DFT results

Calculations on calcite-type NiCO₃ with r2SCAN+rVV10 yield a volume of the unit cell (hexagonal axes) of 264.3 Å³ and a number of formula units Z of 6.
Calculations on C₂₆H₂₀N₂O₄Te₄ [C2/c] with r2SCAN+D3(BJ) yield a volume of the unit cell of 2731 Å³ and a number of formula units Z of 4.
Calculations on Sn₄Ge₂SeTe₅ [P3m1] with B1WC yield a volume of the unit cell (12 atoms) of 344.4 Å³.
With SevenNet-0 (machine-learned potential), we obtain for In₄LiF₅ [R3̄m] a volume of the unit cell (hexagonal axes) of 520.4 Å³, a number of formula units Z of 3 and a volume per atom of 17.35 Å³.
Calculations on SnGeSeTe [R3m] with DFT-PBEsol yield a volume of the unit cell (hexagonal axes, 12 atoms) of 316.5 Å³.
Calculations on CmCl₃ [P6₃/m] with DFT-PBEsol yield a volume of the unit cell (8 atoms) of 192.3 Å³.
With DFT (LDA), we obtain for MgTaCo₂ [Fm3̄m] (remark: doubtful) a volume of the unit cell (16 atoms) of 204.7 Å³.
With DFT-HSE06, we obtain for Pd₂Pt₃Te [C2/m] a volume of the unit cell (12 atoms) of 193.8 Å³ and a volume per atom of 16.15 Å³.
With DFT-r2SCAN, we obtain for Bi₂SeS₂ [R3̄m] a volume of the unit cell (hexagonal axes, Z = 3) of 425.2 Å³.
Calculations on MgZr₂Ga₂ [P4/mbm] with DFT-r2SCAN yield a volume of the unit cell (10 atoms) of 193.0 Å³.
Calculations on Pt₃Ni₂Al₃ [P4mm] with EAM (force field) (remark: doubtful: it relaxed to a cell whose proportions differ from the given one's by over 8%) yield a volume of the unit cell of 114.0 Å³ and a number of atoms in the cell of 8.
With DFT-PBEsol, we obtain for WMoN₂ [P3m1] a volume of the unit cell of 46.09 Å³, a number of formula units Z of 1 and a volume per atom of 11.52 Å³.
With DFT-r2SCAN, we obtain for Ta₆CN₅ [Amm2] a volume of the unit cell of 276.7 Å³, a number of atoms in the cell of 24 and a volume per atom of 11.53 Å³.
With r2SCANh, we obtain for Si2SeS3 [C2] a volume of the unit cell (12 atoms) of 279.5 Å³ and a volume per atom of 23.29 Å³.
With r2SCAN+rVV10, we obtain for RbAg₂TiCl₈ [P1̄] a volume of the unit cell (12 atoms) of 302.8 Å³.
Calculations on SnCdSSe [Pmmn] with PET-OMat-S (machine-learned potential) yield a volume of the unit cell (Z = 2) of 195.1 Å³.
With DFT-PBE, we obtain for Cr2Pd3C [P4332] a volume of the unit cell of 316.8 Å³, a number of atoms in the cell of 24 and a volume per atom of 13.20 Å³.
Calculations on Ag₅VF₈ [C2] with PBE+U yield a volume of the unit cell (28 atoms) of 462.3 Å³ and a volume per atom of 16.51 Å³.
Calculations on Sn₅GeSi₃C [Cm] with DFT-HSE06 yield a volume of the unit cell (20 atoms) of 495.0 Å³.
Calculations on hexagonal Be₃N₂ with DFT-r2SCAN yield a volume of the unit cell (10 atoms) of 67.80 Å³.
Calculations on rutile WO2 [P42/mnm] with DFT (LDA) yield a volume of the unit cell (Z = 2) of 64.67 Å³ and a volume per atom of 10.78 Å³.
With DFT-PBEsol, we obtain for IrRh [Pmmn] a volume of the unit cell of 55.05 Å³ and a number of atoms in the cell of 4.
Calculations on W [Im3̄m] with CHGNet 0.3.0 (machine-learned potential) yield a volume of the unit cell of 32.32 Å³ and a number of atoms in the cell of 2.
With r2SCAN+rVV10, we obtain for PdIrTe₄ [P2/m] a volume of the unit cell (6 atoms) of 147.4 Å³.